First-principles data

HSE12s run on MnSn4 (space group Fmmm) finished: conventional cell volume (Z = 4) = 536.0 Å³, volume per atom = 26.80 Å³